Calculated properties

1. Pt3CuAl2 (P4/mmm), on the lattice of Rh3CuAl2: HSE06 hybrid DFT average DOS within approximately ±0.2 eV of the Fermi level 0.257 states/eV per atom